compound  symmetry  system  functional  remark  surface energy [J/m²]
KTlRe2O8  P-1  (2-11) surface  DFT-r2SCAN  -  0.18
cubic Laves phase LaRh₂ (100) surface  -  -  DFT-r2SCAN  -  1.59
Al₂O₉Y₄ (201̄) surface  P2₁/c, No. 14  terminated by Al2O9Y4 over Al2O9Y4  DFT-r2SCAN  -  1.41
MgNi₄O₈ (101̄4) surface  R3̄m, No. 166  terminated by half a layer of Ni over 2 O  r2SCAN+U  -  1.75
Mn₄O₉Ta₂ (101̄0) surface  P3̄c1, No. 165  -  r2SCAN+U  -  1.01
BBrCdCu₂S₃ (001) surface  Pmn2₁, No. 31  -  DFT-r2SCAN  -  0.29
Al4NP3  R3m  (11-20) surface, 7.4 Å film  MACE-MPA-0+D3(BJ) (machine-learned potential)  -  0.83
NbTi (111) surface  Cmmm, No. 65  -  DFT-r2SCAN  -  2.04
Rh2ZnSn4  R-3m  (10-11) surface, 11.1 Å film  DFT-PBEsol  -  0.93
TiNiRh2  Cmcm  (110) surface  DFT-r2SCAN  -  2.36
MoN₄Sr₃ (001) surface  C2/c, No. 15  terminated by Sr over N  DFT-r2SCAN  -  0.75
LiCl  P63/mmc  (11-20) surface, 10.6 Å film  PET-OMat-S+D3(BJ) (machine-learned potential)  -  0.53
AuFePd₂ (110) surface  P4/mmm, No. 123  5.9 Å thin film  DFT-HSE06  doubtful: it includes the strain energy of another functional's geometry  1.29
PdRh₈ (110) surface  I4/mmm, No. 139  11.4 Å thin film  DFT-PBEsol  -  2.89
C₂NbV₃ (001) surface  Imma, No. 74  -  r2SCAN+rVV10  -  3.32
O₇Sc₅ (101) surface  C2/m, No. 12  -  DFT-PBEsol  -  1.19
AlHf₂Nb (311) surface  Fm3̄m, No. 225  -  DFT-r2SCAN  perhaps lowered by a distortion  2.09
AlBW (111) surface  Cmcm, No. 63  -  DFT-r2SCAN  -  2.17
O₆ScSr₂Zr (010) surface  P2₁/c, No. 14  11.6 Å thin film  MACE-MPA-0 (machine-learned potential)  -  0.73
FeC₆H₂O₄N₂·2H₂O (100) surface  P1̄, No. 2  terminated by H (out of H₂O) over HO (out of H₂O) and O  r2SCAN+rVV10  -  0.24
DySI  Pmmn  (013) surface, ending in I over Dy, I, S, S and Dy  r2SCAN+rVV10  -  0.29
CuS₂ (100) surface  C2/m, No. 12  -  DFT-r2SCAN  -  0.19
C₈H₄₀N₄O₁₆P₄ (010) surface  P2₁/c, No. 14  terminated by H over H, CH (out of CH₃), O (out of PO), H (out of H₂N), O, HN (out of H₂N), P (out of PO), 2 H (out of CH₃), CHO and O  r2SCAN+rVV10  -  0.27
NaAlTe2  Pmc21  (110) surface  DFT-r2SCAN  -  0.25
L12 Pd₃Sn (211) surface  Pm3̄m, No. 221  -  DFT-r2SCAN  -  1.48
AlMn₆Rh (011) surface  Amm2, No. 38  -  DFT-r2SCAN  -  1.64
Rb3Mn2Br7  I4/mmm  (100) surface, 7.9 Å film  r2SCAN+rVV10  not the ground state  0.25
Mg2ScPd2  P-3m1  (10-11) surface, 12.7 Å film  DFT-r2SCAN  -  1.10
chalcopyrite Sb₂SiZn (110) surface  -  -  r2SCAN+rVV10  -  0.75
HfGeO4  Cmmm  (010) surface, 9.9 Å film  DFT-PBEsol  -  1.38
CaGe₂NiRu (100) surface  I4̄m2, No. 119  8.0 Å thin film  r2SCAN+rVV10  -  1.76
Zn2SnSiN4  Pc  (110) surface  DFT-r2SCAN  may be polar  1.78